With r2SCAN, we obtain for orthorhombic Bi2O6Te in Cmce a density of 8.82 g/cm³, an energy above competing phases of 8 meV/atom and a cohesive energy of 3.91 eV/atom.